Formula  Symmetry  Method  Result
CaPd2Bi2  P4/nmm, no. 129  DFT (r2SCAN)  volume of the conventional unit cell (10 atoms) 248.8 Å³
LaZnAl2Si  Fmm2, no. 42  PET-OMAD-S (machine-learned potential)  unit cell volume 374.6 Å³; number of atoms in the cell 20